Calculated properties

At the r2SCAN level, Ru2MgO5 [C2/m] shows a conventional cell volume of 1678 Å³ and a number of formula units Z of 20. At the r²SCAN-L level, WMoC2 [P-1] shows a conventional cell volume of 91.03 Å³, a number of formula units Z of 2 and a volume per atom of 11.38 Å³. At the PET-OMat-S (machine-learned potential) level, B2S2Te [I41md] shows a conventional cell volume (20 atoms) of 341.2 Å³. At the LDA level, ordered CuInS0.5Se1.5 [C2] shows a conventional cell volume of 361.0 Å³, a number of atoms in the cell of 16 and a volume per atom of 22.56 Å³. According to HSE06, SnBaI4 [P2/c] has a conventional cell volume of 542.8 Å³ and a number of formula units Z of 2. According to vdW-DF-cx, LuTe2 [P-3m1] has a conventional cell volume (3 atoms) of 93.42 Å³. At the r2SCAN level, Al2Ni3Ca [P6/mmm] shows a conventional cell volume (6 atoms) of 89.28 Å³. According to vdW-DF-cx, Ca3S2Br2 [R-3m] has a conventional cell volume (hexagonal axes, 21 atoms) of 554.2 Å³. At the PET-MAD-S 1.6 (machine-learned potential) level, ordered Ga0.5Al0.5As0.5Sb0.5 [P3m1] shows a conventional cell volume of 104.6 Å³, a number of atoms in the cell of 4 and a volume per atom of 26.15 Å³. According to PBE, Ni3Mg2B [R-3m] has a conventional cell volume (hexagonal axes, Z = 3) of 213.1 Å³ and a volume per atom of 11.84 Å³. At the PET-MAD-S 1.6+D3(BJ) (machine-learned potential) level, GaInLi2S4 [I-42m] shows a conventional cell volume of 331.8 Å³, a number of formula units Z of 2 and a volume per atom of 20.74 Å³. At the r2SCAN level, UAuBi2 [P4/nmm] shows a conventional cell volume of 214.5 Å³ and a number of formula units Z of 2. According to r²SCAN+U+rVV10, CoNa6Br6Cl2 [R-3m] has a conventional cell volume (hexagonal axes, 45 atoms) of 1138 Å³. At the PBEsol+D3(BJ) level, Mg2Si [Fm-3m] shows a conventional cell volume of 248.3 Å³, a number of formula units Z of 4 and a volume per atom of 20.69 Å³. According to r2SCAN, TaGe [Pnma] has a conventional cell volume of 132.6 Å³, a number of formula units Z of 4 and a volume per atom of 16.58 Å³. According to rev-vdW-DF2, ordered Hg0.5Cd0.5I2 [P-4m2] has a conventional cell volume (6 atoms) of 244.9 Å³ and a volume per atom of 40.82 Å³. According to GAM, FrAg2CuTe2 [C2/m] (remark: doubtful: it relaxed to a cell whose proportions differ from the given one's by over 8%) has a conventional cell volume (Z = 2) of 504.1 Å³ and a volume per atom of 42.01 Å³. According to PET-OMAD-S (machine-learned potential), WTaAl6 [C2/m] has a conventional cell volume of 242.8 Å³ and a number of atoms in the cell of 16. At the r²SCAN+rVV10 level, Ga3PtCd3Ge2 [P-62m] shows a conventional cell volume of 169.4 Å³ and a number of atoms in the cell of 9. According to r2SCAN, Ir2Rh [P-3m1] has a conventional cell volume of 42.11 Å³ and a number of atoms in the cell of 3. At the HISS level, FeNbHf [Imma] shows a conventional cell volume (12 atoms) of 197.8 Å³. At the PBEsol level, ordered In0.8Al0.2Sb0.2P0.8 [Imm2] shows a conventional cell volume of 519.1 Å³ and a number of atoms in the cell of 20. At the GAM level, Ag2Pd3Ni5 [C2] shows a conventional cell volume of 285.9 Å³, a number of atoms in the cell of 20 and a volume per atom of 14.29 Å³. According to r²SCAN+D3(BJ)-ATM, double perovskite TaInBa2O6 has a conventional cell volume of 569.4 Å³ and a number of formula units Z of 4.